[DFT-r2SCAN] hcp calcium metal, unrelaxed symmetry: Cmcm: resistivity ρ at 300 K = 8.4 μΩ·cm; vs experiment: Ca (fcc, Fm-3m): resistivity 3.6 μΩ cm (295 K)
[DFT-PBEsol] HfN₂Ta (P6̄m2, no. 187): resistivity ρ at 300 K = 21.5 μΩ·cm